DFT results

crystal & symmetry & method & result \\
\hline
L12 TiAl3 & Pm-3m & vdW-DF3-opt1 & volume of the conventional unit cell 62.49 Å³; number of atoms in the cell 4; volume per atom 15.62 Å³ \\
orthorhombic LiPd$_{2}$Cu$_{2}$ & Amm2 & r2SCAN meta-GGA & cell volume (Z = 4) 256.0 Å³ \\
LaVGe3 & P63/mmc & r2SCAN meta-GGA & conventional cell volume (Z = 2) 197.3 Å³; volume per atom 19.73 Å³ \\
monoclinic Al$_{3}$GaSnSb$_{2}$Te & Cm & HSE06 hybrid DFT & cell volume (Z = 2) 476.4 Å³; volume per atom 29.77 Å³ \\